DFT results

optPBE-vdW predicts that AlWS4 (Cmmm) has a unit-cell volume (Z = 2) of 233.8 Å³.

r2SCAN+rVV10 gives WHgI6 (P-3) a unit-cell volume of 2052 Å³ and a number of formula units Z of 6.

r2SCAN+rVV10 gives ZrInSbO6 (P321) a unit cell volume (27 atoms) of 333.7 Å³ and a volume per atom of 12.36 Å³.

MACE-MPA-0 (machine-learned potential) predicts that 2H-gallium(III) phosphide has a volume of the conventional unit cell (4 atoms) of 83.97 Å³.

vdW-DF3-opt2 predicts that Zr3GeO8 (I-42m) has a volume of the unit cell (24 atoms) of 264.3 Å³ and a volume per atom of 11.01 Å³.

r2SCAN meta-GGA gives Sr3Fe2CoZn3As6 (Pmmn) a volume of the conventional unit cell (Z = 2) of 620.4 Å³.

r2SCAN+D4 predicts that Y2SiI2 (R-3m) has a conventional cell volume (hexagonal axes) of 491.4 Å³ and a number of formula units Z of 3.

r2SCAN+D3(BJ) predicts that Zr2HfSe3Te3 (Cm) has a volume of the unit cell (Z = 2) of 512.4 Å³ and a volume per atom of 28.47 Å³.